DFT results

Cu₅MnBr₁₂ [C2/m] was studied in r2SCAN+U+rVV10, where its highest spin moment in any atom-centred sphere equals 4.47 μ_B.

Within r2SCAN meta-GGA, half-Heusler MnPdTe is found to have a highest spin moment in any atom-centred sphere of 4.36 μ_B.

NaMnCm₃Ti₃O₁₂ [P1] was studied in r2SCAN+U, where its highest spin moment in any atom-centred sphere equals 6.38 μ_B.

HgFeHF₆ [P1] was studied in r2SCAN+U, where its highest spin moment in any atom-centred sphere equals 4.01 μ_B.

Within r2SCAN meta-GGA, VMoSb₄ [Cm] is found to have a highest spin moment in any atom-centred sphere of 1.26 μ_B.

La₂MoO₅ [I4/m] was studied in r2SCAN+U, where its highest spin moment in any atom-centred sphere equals 0.38 μ_B.

Ti₈Si₂Sb [C2/m] was studied in r2SCAN meta-GGA, where its highest spin moment in any atom-centred sphere equals 0.86 μ_B.

Within r2SCAN meta-GGA, CrGeON [Pmc2₁] is found to have a highest spin moment in any atom-centred sphere of 3.14 μ_B and an energy by which the best altermagnetic configuration is favored over the best non-altermagnetic one of -232 meV per magnetic atom.